Computed values

We ran r²SCAN on the 189Os Mössbauer resonance in Li₄CrOsO₆ [C2, no. 5] and found that its Os isomer shift relative to a ¹⁸⁹Ir source is -0.11 mm/s.